Calculated properties

r²SCAN+rVV10 predicts that Bi2 O2 S3 Sr2 (space group C2/m, monoclinic) has a cell volume V (Z = 2) of 403.5 Å³ and a volume per atom of 22.42 Å³. r²SCAN+D3(BJ)+SOC gives As2 Sc3 (space group R-3m, rhombohedral) a volume of the unit cell (hexagonal axes) of 335.5 Å³, a number of atoms in the cell of 15 and a volume per atom of 22.37 Å³.